Calculated properties

Ca$_2$V$_2$O$_7$ (calcium pyrovanadate) (No. 12), oxygen self-interstitial, at the allowed chemical potentials that minimize its formation energy | r2SCAN with HSE06 band edges | formation energy with Fermi level at valence band top (charge +2) -1.04 eV | formation energy with Fermi level at valence band top (charge +1) 0.55 eV | formation energy with Fermi level at valence band top (charge 0) 2.19 eV | formation energy with Fermi level at valence band top (charge -1) 4.85 eV | formation energy with Fermi level at valence band top (charge -2) 7.82 eV